Simulation summary

crystal	space group	theory	atomic volume [Å³ per atom]
Ca3ThTl2Pb6	P-3m1	r2SCAN+rVV10	30.8